DFT results

CuRaTe2O7 (Ama2, orthorhombic) by r2SCAN meta-GGA => mean electron mass 2.30 electron masses
VNiFrF6 (Imma, orthorhombic) by r2SCAN+U => largest spin moment within a sphere 1.74 μB, mean spin splitting in the top 1 eV of filled states 0.013 eV, mean spin splitting in the bottom 1 eV of empty states 0.007 eV, best other order less best altermagnet 0.2 meV per magnetic atom
Sn3GaSr4 (Pmm2, orthorhombic) by r2SCAN meta-GGA => electrons per atom (filled shells, Ga 4s) 1.5, band centre from the Fermi level (filled shells, Ga 4s) -5.70 eV, electrons per atom (filled shells, Ga 4p) 2.8, band centre from the Fermi level (filled shells, Ga 4p) -1.40 eV, electrons per atom (filled shells, Sn 5s) 1.6, band centre from the Fermi level (filled shells, Sn 5s) -7.26 eV
Ca2GeO4 (Fddd, orthorhombic) by WC => mean electron mass 0.41 electron masses
GaScCa (Pnma, orthorhombic) by r2SCAN + spin-orbit coupling => valence spin splitting 0.00 meV, valence spin splitting coefficient α 0.00 eV Å, conduction spin splitting 0.00 meV, conduction spin splitting coefficient α 0.00 eV Å
FeCo3Se4 (Cm, monoclinic) by r2SCAN meta-GGA => field gradient Vzz (Fe) -2.25 ×10²¹ V/m², field gradient's asymmetry (Fe) 0.41
black ZnP2, substitutional Se on the P site (Se_{P}), site multiplicity 4, Wyckoff letter e, coordinates 0.38 0.57 0.72 by r2SCAN with HSE06 band edges => emission width at 300 K (electron capture at charge +1) 0.27 eV
HfRh2Si (Cmcm, orthorhombic) by r2SCAN meta-GGA => states at the Fermi level 0.53 per eV per atom
PdLiCl4 (P-1, triclinic) by r2SCAN+rVV10 => calculated least direct gap 0.91 eV
Zr4CS5 (C2/m) by r2SCAN meta-GGA => interband ε2 (0.5 eV) 4.4, interband ε2 (0.75 eV) 1.0, interband ε2 (1 eV) 0.60, interband ε2 (1.25 eV) 0.89, interband ε2 (1.5 eV) 1.5, interband ε2 (2 eV) 14
MnBaF4 (Cmc21, orthorhombic) by r2SCAN+U => Neel temperature 23 K, mean field temperature 59 K, Curie Weiss temperature -60 K, magnon bandwidth 6.1 meV, fastest magnon speed 3.1 km/s [lab value: Néel temperature 26 K (single crystal, weak ferromagnetism from spin canting), Curie-Weiss temperature -40 K]
Ag2Cu15Ca2 (R-3m, rhombohedral) by r2SCAN meta-GGA => field gradient Vzz (Ca) 1.02 ×10²¹ V/m², field gradient's asymmetry (Ca) 0.00, quadrupole coupling size (Ca) 1.01 MHz, highest NQR line (Ca) 0.216 MHz, field gradient Vzz (Ag) 6.35 ×10²¹ V/m², field gradient's asymmetry (Ag) 0.00
MoBi14O24(112) slab (P1, triclinic), BiO-terminated, with Bi2O2 and Bi2O4 beneath and, on the other side, BiO-terminated, with Bi2O2 and BiO3 beneath by r2SCAN meta-GGA => mean surface energy 0.25 J/m², mean tensile surface stress averaged over directions 0.2 N/m
Fm-3m Pd(100) on P63/mmc LaSeF(10-10) by r2SCAN+rVV10 (remark: this method failed a lab check: work of separation) => work of separation 0.56 J/m²
Fe5Sn(PO4)6 (R3) by r2SCAN+U => energy above hull 30 meV/atom, density 3.66 g/cm³, formation energy with spin-orbit coupling -2.187 eV/atom
NaRb5O2Se (P4/mmm, tetragonal) by r2SCAN+rVV10 => calculated band gap 0.79 eV